First-principles data

Calculations on Mg3CrHf2N6 (C2/m) with DFT (r2SCAN) yield a DOS at the Fermi level (SOC included) of 0.27 per eV per atom and a binding energy per atom relative to free atoms (SOC included) of 5.46 eV atom⁻¹.
Calculations on As2Sc6SiTe3 (C2/m) with DFT (r2SCAN) yield a DOS at the Fermi level (SOC included) of 0.40 per eV per atom.